DFT results

PET-OMAD-S (machine-learned potential) run on Heusler LuNi2Sn finished: lowest zone-center optical phonon frequency (negative if imaginary) = 97.19 cm-1, linear CTE α_avg (300 K) = 16.91 10⁻⁶/K, overall Grueneisen parameter (T = 300 K) = 2.504, Cp(300 K) = 100.56 J/(mol K), entropy at 298.15 K = 163.96 J/(mol K)
a learned potential, harmonic, on a structure that the potential relaxed and DFT didn't run on monoclinic RbVTeO6 [C2] finished: MLIP ratio of the top to the bottom of the first phonon gap (1 if gapless) = 1.14, ZPE (MLIP) = 71.2 meV atom⁻¹, S_vib (298 K, MLIP) = 189.0 J/(mol K)
DFT (PBEsol) run on cubic K3Li [Fm-3m] (remark: doubtful) finished: linear CTE α_avg (300 K) = 66.15 10⁻⁶/K, overall Grueneisen parameter (T = 300 K) = 1.252, Cp(300 K) = 107.92 J/(mol K), entropy at 298.15 K = 221.76 J/(mol K)
PBEsol, harmonic run on rhombohedral trilithium borate (Li3BO3) [R3m] finished: ω_upper/ω_lower for the first phonon band gap (PBEsol, 1 if none) = 1.03, E_ZPE from PBEsol phonons = 93.4 meV atom⁻¹, vibrational entropy at 298 K (PBEsol) = 95.2 J/(mol K)
r2SCAN+rVV10, harmonic, at constant volume run on monoclinic SrHf2O4F2 [C2/c] finished: lattice specific heat at 298 K in the harmonic approximation (r2SCAN) = 178.2 J/(mol K)
DFT (PBEsol) run on tetragonal TaNbB2 [P4/mmm] finished: entropy at 298.15 K = 68.04 J/(mol K)
a learned potential, harmonic, at constant volume, on a structure that the potential relaxed and DFT didn't run on tetragonal Ti3NiH [P42/mmc], element: H finished: harmonic heat capacity at 298 K by a learned potential = 94.5 J/(mol K)
DFT (PBEsol) run on half-Heusler LiZnAs [F-43m] finished: lowest zone-center optical phonon frequency (negative if imaginary) = 183.2 cm-1, linear CTE α_avg (300 K) = 16.47 10⁻⁶/K, overall Grueneisen parameter (T = 300 K) = 1.350, Cp(300 K) = 69.27 J/(mol K), entropy at 298.15 K = 89.10 J/(mol K)
DFT (PBEsol) run on orthorhombic TiMo3 [Cmmm] finished: lowest zone-center optical phonon frequency (negative if imaginary) = 110.5 cm-1, linear CTE α_avg (300 K) = 5.730 10⁻⁶/K, overall Grueneisen parameter (T = 300 K) = 1.550, Cp(300 K) = 95.36 J/(mol K), entropy at 298.15 K = 114.36 J/(mol K)
PET-OMAD-S (machine-learned potential) run on cubic Zr4C3N [Pm-3m] finished: linear CTE α_avg (300 K) = 6.231 10⁻⁶/K, overall Grueneisen parameter (T = 300 K) = 1.634, Cp(300 K) = 153.28 J/(mol K), entropy at 298.15 K = 137.44 J/(mol K)
DFT-LDA run on NaInO2 [R-3m] finished: lowest zone-center optical phonon frequency (negative if imaginary) = 156.9 cm-1, linear CTE α_avg (300 K) = 13.05 10⁻⁶/K, basal-plane linear expansion coefficient α⊥ at room temperature = 9.432 10⁻⁶/K, c-axis coefficient of thermal expansion (CTE) at room temperature = 20.29 10⁻⁶/K, overall Grueneisen parameter (T = 300 K) = 1.440, Cp(300 K) = 84.36 J/(mol K)
PET-OMAD-S (machine-learned potential) run on rhombohedral KYS2 [R-3m] finished: entropy at 298.15 K = 128.44 J/(mol K)
PET-OMAD-S (machine-learned potential) run on hexagonal-diamond germanium (Ge) [P63/mmc], at 1.5 GPa finished: entropy at 298.15 K = 32.68 J/(mol K) [expt.: Ge (Fd-3m) at ambient pressure: standard entropy = 31.17 J/(mol K) (298 K)]
DFT (PBEsol) run on hexagonal diamond elemental tin (Sn) [P63/mmc] finished: lowest zone-center optical phonon frequency (negative if imaginary) = 24.88 cm-1, linear CTE α_avg (300 K) = 4.625 10⁻⁶/K, basal-plane linear expansion coefficient α⊥ at room temperature = 4.117 10⁻⁶/K, c-axis coefficient of thermal expansion (CTE) at room temperature = 5.639 10⁻⁶/K, overall Grueneisen parameter (T = 300 K) = 0.509, Cp(300 K) = 24.24 J/(mol K) [expt.: Sn (I41/amd): linear thermal expansion coefficient = 23 10⁻⁶/K (solder), Grüneisen parameter = 2.03 (at normal volume (V/V0 = 1)); Sn (white tin (tetragonal), I41/amd): linear thermal expansion coefficient = 15.45 10⁻⁶/K (single crystal, in the basal plane, 293 K), heat capacity = 6.46 cal/(mol K) (293 K); Sn (β, I41/amd): linear thermal expansion coefficient = 30.5 10⁻⁶/K (single crystal, along c, 293 K)]
PET-OMAD, anharmonic (SCPH), at 300 K, on a structure that the potential relaxed and DFT didn't run on orthorhombic BaPdS2 [Cmcm], temperature: 300 finished: volume at room temperature from SCPH with a machine-learned potential = 25.19 Å³ per atom, MLP-based SCPH phonon entropy Sph at room temperature = 142.4 J/(mol K)
PBEsol, harmonic, at constant volume run on hexagonal LiSi8 [P-6m2] finished: vibrational heat capacity at 298 K from PBEsol harmonic phonon calculations = 185.4 J/(mol K)